Calculated properties

zirconium disilicide (ZrSi2) (space group Cmmm) | DFT (r2SCAN) | energy above the convex hull: 102 meV atom⁻¹ | atomization energy per atom: 5.56 eV/atom | density of states at the Fermi level: 0.28 per eV per atom | Sommerfeld parameter γ from the bare DOS at E_F: 1.98 mJ/(mol K²) | ρ_calc: 4.81 g cm⁻³; vs experiment: ZrSi2 (phase not stated): density = 4.88 g/cm³ (orthorhombic)
Mg3MnIr2 (space group Fd-3m) | DFT (r2SCAN) | energy above the convex hull: 0.0 meV atom⁻¹ | atomization energy per atom: 4.21 eV/atom | density of states at the Fermi level: 0.25 per eV per atom | Sommerfeld parameter γ from the bare DOS at E_F: 3.54 mJ/(mol K²) | ρ_calc: 8.37 g cm⁻³ | formation energy E_f calculated with spin–orbit coupling (SOC): -0.428 eV/atom
Pd3Zn2 (space group P4/mmm) | DFT (r2SCAN) | energy above the convex hull: 27 meV atom⁻¹ | atomization energy per atom: 3.55 eV/atom | density of states at the Fermi level: 0.28 per eV per atom | Sommerfeld parameter γ from the bare DOS at E_F: 3.35 mJ/(mol K²) | ρ_calc: 10.57 g cm⁻³
YNi4Sn (space group Cmmm) | DFT (r2SCAN) | energy above the convex hull: 19 meV atom⁻¹ | atomization energy per atom: 4.69 eV/atom | density of states at the Fermi level: 0.79 per eV per atom | Sommerfeld parameter γ from the bare DOS at E_F: 11.16 mJ/(mol K²) | ρ_calc: 8.17 g cm⁻³ | formation energy E_f calculated with spin–orbit coupling (SOC): -0.358 eV/atom
Ca2Au12Zn5 (space group R-3m) | DFT (r2SCAN) | energy above the convex hull: 57 meV atom⁻¹ | atomization energy per atom: 3.13 eV/atom | density of states at the Fermi level: 0.32 per eV per atom | Sommerfeld parameter γ from the bare DOS at E_F: 14.2 mJ/(mol K²) | ρ_calc: 13.12 g cm⁻³ | formation energy E_f calculated with spin–orbit coupling (SOC): -0.366 eV/atom
Yb3Ir4Ge13 (space group Pm-3n) | DFT (r2SCAN) | energy above the convex hull: 34 meV atom⁻¹ | atomization energy per atom: 4.72 eV/atom | density of states at the Fermi level: 0.56 per eV per atom | Sommerfeld parameter γ from the bare DOS at E_F: 26.4 mJ/(mol K²) | ρ_calc: 10.22 g cm⁻³ | formation energy E_f calculated with spin–orbit coupling (SOC): -0.465 eV/atom
NiPt4Ga (space group Cmmm) | DFT (r2SCAN) | energy above the convex hull: 1 meV atom⁻¹ | atomization energy per atom: 5.40 eV/atom | density of states at the Fermi level: 0.57 per eV per atom | Sommerfeld parameter γ from the bare DOS at E_F: 8.04 mJ/(mol K²) | ρ_calc: 17.63 g cm⁻³ | formation energy E_f calculated with spin–orbit coupling (SOC): -0.336 eV/atom
LaIrIn (space group Pnma) | DFT (r2SCAN) | energy above the convex hull: 0.0 meV atom⁻¹ | atomization energy per atom: 5.26 eV/atom | density of states at the Fermi level: 0.59 per eV per atom | Sommerfeld parameter γ from the bare DOS at E_F: 4.20 mJ/(mol K²) | ρ_calc: 10.66 g cm⁻³ | formation energy E_f calculated with spin–orbit coupling (SOC): -0.762 eV/atom
CaCuGa6 (space group P4/mmm) | DFT (r2SCAN) | energy above the convex hull: 0.0 meV atom⁻¹ | atomization energy per atom: 3.18 eV/atom | density of states at the Fermi level: 0.22 per eV per atom | Sommerfeld parameter γ from the bare DOS at E_F: 4.08 mJ/(mol K²) | ρ_calc: 5.93 g cm⁻³
Pd2InAl (space group P21) | DFT (r2SCAN) | energy above the convex hull: 55 meV atom⁻¹ | atomization energy per atom: 4.24 eV/atom | density of states at the Fermi level: 0.29 per eV per atom | Sommerfeld parameter γ from the bare DOS at E_F: 2.76 mJ/(mol K²) | ρ_calc: 9.09 g cm⁻³
Ca4Ag2ZnIn (space group R-3m) | DFT (r2SCAN) | energy above the convex hull: 43 meV atom⁻¹ | atomization energy per atom: 2.58 eV/atom | density of states at the Fermi level: 0.49 per eV per atom | Sommerfeld parameter γ from the bare DOS at E_F: 9.20 mJ/(mol K²) | ρ_calc: 4.49 g cm⁻³
Ba2Ag4AuZn3 (space group P-4m2) | DFT (r2SCAN) | energy above the convex hull: 75 meV atom⁻¹ | atomization energy per atom: 2.59 eV/atom | density of states at the Fermi level: 0.45 per eV per atom | Sommerfeld parameter γ from the bare DOS at E_F: 10.6 mJ/(mol K²) | ρ_calc: 7.73 g cm⁻³ | formation energy E_f calculated with spin–orbit coupling (SOC): -0.248 eV/atom
LaAg2Sn2 (space group C2/m) | DFT (r2SCAN) | energy above the convex hull: 32 meV atom⁻¹ | atomization energy per atom: 3.68 eV/atom | density of states at the Fermi level: 0.30 per eV per atom | Sommerfeld parameter γ from the bare DOS at E_F: 3.55 mJ/(mol K²) | ρ_calc: 8.00 g cm⁻³ | formation energy E_f calculated with spin–orbit coupling (SOC): -0.444 eV/atom
Ba2MgAu (space group P4/mmm) | DFT (r2SCAN) | energy above the convex hull: 69 meV atom⁻¹ | atomization energy per atom: 2.69 eV/atom | density of states at the Fermi level: 1.09 per eV per atom | Sommerfeld parameter γ from the bare DOS at E_F: 10.28 mJ/(mol K²) | ρ_calc: 5.65 g cm⁻³ | formation energy E_f calculated with spin–orbit coupling (SOC): -0.388 eV/atom
Pd4Au5Zn (space group P4/mmm) | DFT (r2SCAN) | energy above the convex hull: 80 meV atom⁻¹ | atomization energy per atom: 3.64 eV/atom | density of states at the Fermi level: 0.43 per eV per atom | Sommerfeld parameter γ from the bare DOS at E_F: 10.1 mJ/(mol K²) | ρ_calc: 15.28 g cm⁻³ | formation energy E_f calculated with spin–orbit coupling (SOC): -0.151 eV/atom
Ca7Sn2GeN2 (space group Cmmm) | DFT (r2SCAN) | energy above the convex hull: 0.0 meV atom⁻¹ | atomization energy per atom: 3.81 eV/atom | density of states at the Fermi level: 0.08 per eV per atom | Sommerfeld parameter γ from the bare DOS at E_F: 2.3 mJ/(mol K²) | ρ_calc: 3.66 g cm⁻³ | formation energy E_f calculated with spin–orbit coupling (SOC): -0.927 eV/atom